* ordered Al0.5Ga0.5P0.25Sb0.75 (space group Amm2), neutral Li interstitial defect, 32-atom supercell: DFT (PBEsol) maximum change in position of a host atom 0.125 angstrom
* ordered Hf0.25Zr0.75O2 (space group Amm2), neutral O monovacancy (site 5 of 6), 24-atom supercell: DFT (PBEsol) maximum change in position of a host atom 0.077 angstrom
* W2MoS6 (space group Cm), neutral H interstitial defect, 36-atom supercell: rVV10 maximum change in position of a host atom 0.043 angstrom